Calculated properties

[r²SCAN with HSE06 band edges] Ca5S4Se [C2/m, #12], interstitial H atom, growth conditions giving the lowest defect formation energy: formation energy for EF in the middle of the band gap = 1.91 eV
[r²SCAN] OSi3Ti5 [P6_3/mcm, #193]: theoretical energy gap = 0.0 eV
[r²SCAN+rVV10] potassium tin tribromide (KSnBr3) [Cmcm, #63]: Vzz(K) = 0.29 ×10²¹ V/m², EFG asymmetry parameter η at the K site = 0.62, magnitude of the K quadrupole coupling constant = 0.426 MHz, max. NQR freq. (K) = 0.226 MHz, Vzz(Sn) = -2.15 ×10²¹ V/m², EFG asymmetry parameter η at the Sn site = 0.59
[r²SCAN+rVV10] Ag3Ba2Bi4In [P-4m2, #115]: bulk modulus B0 = 49 GPa
[r²SCAN] Pt3Rh [I4/mmm, #139], Rh-site Fe, sublattice concentration 1/8: spin polarisation of the electronic states near the Fermi level = -0.61 %, highest spin moment of any atom = 3.549 μB
[r²SCAN] NbPN3 [Amm2]: reflectance (λ = 450 nm) = 20 %, reflectance (λ = 550 nm) = 28 %, reflectance (λ = 633 nm) = 28 %, reflectance (λ = 650 nm) = 28 %
[r²SCAN+rVV10] Cu6InP3 [Pmm2, #25]: mass per unit volume = 6.42 g/cm^3, decomposition energy ΔEd (compound minus competing phases) = 35 meV per atom, cohesive energy = 3.91 eV per atom, DOS at EF = 0.30 per eV per atom
[r²SCAN] FO4RhS [P-1, #2], 300 K: lattice thermal conductivity = 7.1 W/mK, lattice thermal conductivity without isotope scattering = 7.1 W/mK, lattice contribution to the thermal conductivity with 100 nm grains = 4.5 W/mK, phonon thermal diffusivity Dph = 3.1 mm²/s, volumetric specific heat at constant volume = 2.32 MJ/(m³ K), heat-capacity-weighted anharmonic linewidth-to-frequency ratio in percent = 2.1
[HSE06] InMg2N4Sb [Pmn2_1, #31]: theoretical minimum vertical gap between the valence and conduction bands = 2.24 eV, theoretical Eg (with SOC) = 2.24 eV, theoretical spin-orbit-corrected direct band-gap energy = 2.24 eV
[r²SCAN] Al4Bi2O9 [Pbam, #55], 300 K: frequency ω at which the normalized cumulative κL reaches 50% = 51 cm⁻¹, frequency ω at which the normalized cumulative κL reaches 90% = 267 cm⁻¹
[r²SCAN] Ba3RhAg [P21/m]: D(EF) = 0.61 per eV per atom
[r²SCAN+rVV10 with HSE06 band edges] S3SeSi2 [Cm, #8], Se-site F: ZPL (e⁻ capture at q = +1) = 2.20 eV, configuration-coordinate crossing-point barrier for electron capture by the +1 charge state = 0.04 eV
[r²SCAN+rVV10] tetragonal BiOBr(001) on cubic Ge(100), fit 3: interfacial work of separation = 0.336 J m-2, shortest film–substrate distance = 2.79 Å, interface dipole = 0.378 eV
[r²SCAN+rVV10] CuEuScTe3 [Cmcm, #63]: formation energy relative to the convex hull = 0.0 meV per atom, cohesive energy = 4.33 eV per atom, mass per unit volume = 6.65 g/cm^3, E_form (SOC) = -1.278 eV per atom
[r²SCAN] BaF5Rh [P2_12_12_1, #19]: Vzz(Ba) = -3.20 ×10²¹ V/m², EFG asymmetry parameter η at the Ba site = 0.77, magnitude of the Ba quadrupole coupling constant = 18.3 MHz, max. NQR freq. (Ba) = 9.99 MHz, Vzz(Rh) = -3.40 ×10²¹ V/m², EFG asymmetry parameter η at the Rh site = 0.21
[r²SCAN+rVV10] bromine nitrate (NO3Br) [P2_12_12_1, #19]: formation energy from the elements = -0.1 eV per atom
[r²SCAN with HSE06 band edges] AlVO4 [I-4], N on O's site, in the growth that favours it most: formation energy for EF in the middle of the band gap = 4.67 eV
[r²SCAN] MnPt4Sn3Sr2 [P-4m2, #115]: D(EF) = 0.43 per eV per atom
[PET-OMat-S (machine-learned potential)] HfLa2N [Immm, #71]: VRH shear modulus G = 25.98 GPa, aggregate Young's modulus Y (VRH) = 65.56 GPa, Poisson's ratio (Voigt–Reuss–Hill average) = 0.262, longitudinal sound velocity vl (polycrystalline) = 3.263 km/s, polycrystalline transverse sound velocity = 1.853 km/s, Debye temperature derived from elastic moduli = 207.5 K
[r²SCAN] F2NaO2P [P-1, #2]: DOS effective mass md* of the conduction band = 0.59 m_e, effective conduction band density of states (300 K) = 1.1e+19 cm^-3, energy separation between the two lowest conduction bands = 2.26 eV, effective mass (holes) = 39 m_e, effective hole mass for density of states calculations = 17 m_e, valence band effective density of states Nv at 300 K = 1.7e+21 cm^-3
[r²SCAN shifted to the HSE06 gap with spin–orbit coupling] CaCl4F4Pb3 [P4mm, #99]: no(589 nm) = 2.12, index of refraction along c at a wavelength of 589 nm = 2.02
[r²SCAN] Er2Ni12P7 [P-6, #174]: PDOS(EF) of erbium 5d orbitals per eV per atom of Er = 0.39, PDOS(EF) of nickel 3d orbitals per eV per atom of Ni = 0.55, PDOS(EF) of phosphorus 3p orbitals per eV per atom of P = 0.28
[r²SCAN] hexagonal lanthanum oxide: specific heat c at T = 300 K = 0.340 kJ/(kg K)
[PET-MAD-S 1.6 (machine-learned potential)] SSr3Te2 [I4/mmm, #139]: lowest zone-center optical phonon frequency (negative if imaginary) = 45.70 cm⁻¹
[PBEsol] CdHg3S5Sn [R3m, #160] (remark: without LO-TO splitting): highest optical phonon frequency at Γ = 275 cm⁻¹
[r²SCAN] Pd8InGe2 [C2/m]: optical absorption per unit volume of a small spherical particle in water between 400 and 700 nm = 21 μm²/μm³, optical absorption per unit volume of a small spherical particle in water between 700 and 1350 nm = 5.3 μm²/μm³
[r²SCAN] K2O6PbRh2 [C2/m, #12]: elastic constant C46 = 10.3 GPa
[r²SCAN+rVV10] CrGeKSe3 [P2_1/m, #11]: magnetic moment = 0.5 μB per atom
[r²SCAN with spin–orbit coupling] BaSrTi2N4 [P4mm] (remark: The undoped crystal's own electrons and holes change the coefficient by 10 μV/K or more up to 10¹⁸ per cm³ at 900 K, and the second set's often at heavier doping and lower temperature too. Those values hang on the gap, and on giving electrons and holes the same relaxation time. r2SCAN usually makes a gap too narrow. HSE06 gives these bands a gap of 1.83 eV): carrier concentration n = p in the undoped material at 600 K = 4.4e+15 cm^-3, carrier concentration n = p in the undoped material at 900 K = 2.6e+17 cm^-3
[r²SCAN+rVV10] Ba4SrTe5 [R-3m, #166], 600 K: lattice thermal conductivity = 2.8 W/mK, lattice thermal conductivity without isotope scattering = 2.8 W/mK, lattice contribution to the thermal conductivity with 100 nm grains = 2.3 W/mK, phonon thermal diffusivity Dph = 2.8 mm²/s, volumetric specific heat at constant volume = 0.98 MJ/(m³ K), heat-capacity-weighted anharmonic linewidth-to-frequency ratio in percent = 2.4
[r²SCAN] CdMgO3Zn [P1, #1]: mean clamped-ion dielectric constant = 4.113, isotropically averaged refractive index n(λ → ∞) = 2.028
[r²SCAN+rVV10] P-3m1 Ba5Nb4O15(0001) on Fd-3m Si(111): shortest film–substrate distance = 3.16 Å